Computed values

With DFT (r2SCAN), we obtain for hafnium cobalt arsenide (HfCoAs) (space group F-43m) an isochoric heat capacity (50 K) of 14.7 J/(mol K), an isochoric heat capacity (100 K) of 42.0 J/(mol K), an isochoric heat capacity (200 K) of 63.6 J/(mol K), an isochoric heat capacity (298 K) of 69.3 J/(mol K), an isochoric heat capacity (600 K) of 73.5 J/(mol K) and an isochoric heat capacity (1000 K) of 74.4 J/(mol K).
Calculations on Ba3Al(BO3)3 (space group R-3) with DFT (r2SCAN) yield an isochoric heat capacity (50 K) of 50 J/(mol K), an isochoric heat capacity (100 K) of 122 J/(mol K), an isochoric heat capacity (200 K) of 213 J/(mol K), an isochoric heat capacity (298 K) of 267 J/(mol K), an isochoric heat capacity (600 K) of 344 J/(mol K) and an isochoric heat capacity (1000 K) of 376 J/(mol K).